First-principles data

| compound | symmetry | functional | remark | result |
|---|---|---|---|---|
| Au3Si | Pmm2 | HSE06 hybrid DFT | - | conventional cell volume 69.95 Å³; number of atoms in the cell 4 |
| HfSnTe4 | Imma | DFT (PBEsol) | - | conventional cell volume (24 atoms) 747.5 Å³ |
| InSn2Te | P-3m1 | r2SCAN+rVV10 | - | conventional cell volume 286.5 Å³; number of atoms in the cell 8; volume per atom 35.81 Å³ |
| Pd2AgCu3 | I4/mmm | r2SCAN meta-GGA | - | conventional cell volume 325.2 Å³; number of atoms in the cell 24 |
| BaCa3Se4 | Pm-3m | r2SCAN meta-GGA | - | conventional cell volume 234.8 Å³; number of formula units Z 1 |
| CdSbAs | I2_12_12_1 | HSE06+D3 | - | conventional cell volume (12 atoms) 314.3 Å³ |
| YGaO3 | R3c | r2SCAN meta-GGA | - | conventional cell volume (hexagonal axes) 335.7 Å³; number of atoms in the cell 30; volume per atom 11.19 Å³ |
| SrHN | Cmcm | MACE-MPA-0 (machine-learned potential) | - | conventional cell volume (Z = 4) 183.5 Å³ |
| alpha-LiFe5O8 | - | r2SCAN+U | - | conventional cell volume (56 atoms) 580.7 Å³ |
| WReSe4 | P-6m2 | rev-vdW-DF2 | - | conventional cell volume 122.4 Å³; number of formula units Z 1 |
| AlGa3B4N4As4 | P-6m2 | PBE+D3(BJ) | - | conventional cell volume 248.9 Å³; number of formula units Z 1; volume per atom 15.56 Å³ |
| MnV2Br6 | Pnn2 | r2SCAN+rVV10 | - | conventional cell volume 454.7 Å³; number of formula units Z 2 |
| Cs3Zr2Br9 | R3m | r2SCAN+rVV10 | - | conventional cell volume (hexagonal axes) 1433 Å³; number of formula units Z 3 |
| K2LiAs | R3m | r2SCAN+D3(BJ) | doubtful: it relaxed to a cell whose proportions differ from the given one's by over 8% | conventional cell volume (hexagonal axes, Z = 3) 333.5 Å³ |
| C22H28N6O8Zn | P-1 | r2SCAN+rVV10 | - | conventional cell volume (Z = 1) 553.1 Å³; volume per atom 8.510 Å³ |
| Zr6TlAl6C9Sb2 | P-3m1 | r2SCAN meta-GGA | - | conventional cell volume (24 atoms) 351.6 Å³; volume per atom 14.65 Å³ |